r²SCAN + SOC gives SrMnRuAs₂ (I-4m2) a magneto-crystalline anisotropy energy density K_MCA of 0.29 MJ/m³. r²SCAN + SOC gives Ti₂CrNiIr₂Al₂ (P-4m2) a magneto-crystalline anisotropy energy density K_MCA of -0.93 MJ/m³, a magnetocrystalline anisotropy (MCA) of -0.32 meV per magnetic atom and a magnetic polarization J (spin only) of 0.10 T.